Computed values

1. Mn<sub>5</sub>ZnGa<sub>4</sub> in P4/mmm, #123: r2SCAN meta-GGA unit cell volume 140.8 Å³, number of atoms in the cell 10, volume per atom 14.08 Å³
2. Mn3O2S in Cc: DFT (PBE) unit cell volume (24 atoms) 351.1 Å³
3. KClF in I4/mmm, #139: SevenNet-l3i5 (machine-learned potential) unit cell volume (12 atoms) 280.9 Å³
4. Sr<sub>5</sub>Ca<sub>2</sub>Al<sub>7</sub> in R-3m, #166: r2SCAN meta-GGA unit cell volume (hexagonal axes, 42 atoms) 1221 Å³
5. WRu<sub>5</sub>Si<sub>4</sub> in P4/mmm, #123: HSE06 hybrid DFT unit cell volume (10 atoms) 126.2 Å³, volume per atom 12.62 Å³
6. VPt2 in I4/mmm: HSE06 hybrid DFT unit cell volume (6 atoms) 87.37 Å³
7. TiSnGe2O8 in Imm2: r2SCAN meta-GGA unit cell volume (24 atoms) 247.0 Å³
8. AgAuCuSbSe<sub>4</sub> in I-4, #82: vdW-DF2 unit cell volume (16 atoms) 471.0 Å³